DFT results

At the DFT (r2SCAN) level, Zr4CuAs in No. 124 shows a volume of the unit cell (Z = 2) of 234.4 Å³. According to DFT (LDA), TaNbWMo in P4mm has a volume of the unit cell of 64.02 Å³ and a number of formula units Z of 1. According to r2SCAN+rVV10, MnGeO4 in C2/m has a volume of the unit cell (Z = 2) of 127.1 Å³. According to DFT (r2SCAN), CaNiGa3Ge in I4mm has a volume of the unit cell of 420.5 Å³ and a number of atoms in the cell of 24. According to MACE-MPA-0 (machine-learned potential), Ru2Ni4CoCu in No. 21 has a volume of the unit cell (Z = 2) of 190.4 Å³ and a volume per atom of 11.90 Å³. At the DFT (r2SCAN) level, ordered Ga0.25Al0.75 in No. 194 shows a volume of the unit cell (8 atoms) of 129.6 Å³ and a volume per atom of 16.20 Å³. At the GFN1-xTB (tight binding) level, WSSe in No. 160 shows a volume of the unit cell (hexagonal axes, Z = 3) of 157.8 Å³ and a volume per atom of 17.53 Å³. At the hybrid DFT (HSE06) level, CrGaF6 in No. 147 shows a volume of the unit cell of 294.7 Å³ and a number of formula units Z of 3. At the PET-OMat-S (machine-learned potential) level, MgCd3Ir4Rh4Al4 in No. 215 shows a volume of the unit cell of 241.0 Å³ and a number of formula units Z of 1. According to PBE0+SOC, BeZn2Te3 in P3m1 has a volume of the unit cell of 160.3 Å³ and a number of atoms in the cell of 6. According to DFT (r2SCAN), Ti4NbAu3 in No. 123 has a volume of the unit cell (Z = 1) of 137.5 Å³. According to MACE-MPA-0 (machine-learned potential), InScO3 in No. 160 has a volume of the unit cell (hexagonal axes) of 198.3 Å³ and a number of formula units Z of 3.